Simulation summary

* Mn₅Co₂ (R3̄m): r2SCAN net magnetic moment μ 0.00 μ_B/atom
* Co2PbGe2 (P-3m1): SevenNet-l3i5 (machine-learned potential) lowest Γ-point phonon frequency excluding acoustic modes (imaginary reported as negative) -89.83 cm-1
* ZnGa9Al2 (P4/mmm): r2SCAN Zn 3d orbital occupancy per atom 9.9, centroid of the occupied Zn 3d PDOS (EF = 0) -7.76 eV, Ga 4s orbital occupancy per atom 1.2, centroid of the occupied Ga 4s PDOS (EF = 0) -5.45 eV, Ga 4p orbital occupancy per atom 1.9, centroid of the occupied Ga 4p PDOS (EF = 0) -4.40 eV
* ordered ZnGa₀.₇₅Al₀.₂₅ (C2/m): r2SCAN stiffness matrix element C46 0.3 GPa